r2SCAN with HSE06 band edges predicts that the Hf self-interstitial (Hfᵢ) in triclinic Lu₄Hf₃O₁₂ (P1̄) (under the most favorable growth conditions for the defect) has a formation energy (EF = Eg/2) of 0.24 eV. r2SCAN with HSE06 band edges predicts that Al on Si's site in La2Si2O7 (C2/m) (in the growth that favours it most) has a formation energy (EF = Eg/2) of 0.29 eV. r2SCAN with HSE06 band edges predicts that Zn vacancy in Cu4CdZnSn2S8 (P-42m) (in the growth that favours it most) (remark: further charges may be stable) has a formation energy (EF = Eg/2) of 1.36 eV. r2SCAN with HSE06 band edges predicts that N on the O site (NO) in hexagonal Bi₂Si₃O₉ (P6₃/m) (12i site at (0.08, 0.66, 0.61), under the growth conditions most favorable for the defect) has a formation energy (EF = Eg/2) of 2.91 eV. r2SCAN with HSE06 band edges predicts that Na on the Sr site (NaSr) in barite-type strontium sulphate (under the most favorable growth conditions for the defect) has a formation energy (EF = Eg/2) of -1.21 eV. r2SCAN with HSE06 band edges gives the Cu vacancy (VCu) in tetragonal YCuOSe (P4/nmm) (under the most favorable growth conditions for the defect) a formation energy (EF = Eg/2) of -0.48 eV. r2SCAN with HSE06 band edges predicts that interstitial H (Hᵢ) in tetragonal Al₂GeSe (I4̄2d) (under the most favorable growth conditions for the defect) (remark: further charges may be stable) has a formation energy (EF = Eg/2) of 1.45 eV. r2SCAN with HSE06 band edges predicts that the Zn vacancy (VZn) in ZrCuSiAs-type LaZnAsO (under the most favorable growth conditions for the defect) has a formation energy (EF = Eg/2) of 0.16 eV. r2SCAN with HSE06 band edges predicts that Ge on the P site (GeP) in Na3As-type trilithium phosphide (under the most favorable growth conditions for the defect) has a formation energy (EF = Eg/2) of 0.85 eV. r2SCAN with HSE06 band edges predicts that the Mg self-interstitial (Mgᵢ) in LiNbO3-type magnesium metatitanate (under the most favorable growth conditions for the defect) (remark: further charges may be stable) has a formation energy (EF = Eg/2) of -0.70 eV. r2SCAN with HSE06 band edges gives Be on B's site in BaBPO5 (P3221) (in the growth that favours it most) (remark: further charges may be stable) a formation energy (EF = Eg/2) of -0.92 eV. r2SCAN with HSE06 band edges gives Tb on Ca's site in Sr3CaO4 (Cmmm) (in the growth that favours it most) a formation energy (EF = Eg/2) of -1.73 eV.